formula & space group & method & unit cell volume [Å³] & number of atoms in the cell \\
\hline
Ni3Zn2Sn & P-3m1 & r²SCAN & 77.31 & 6 \\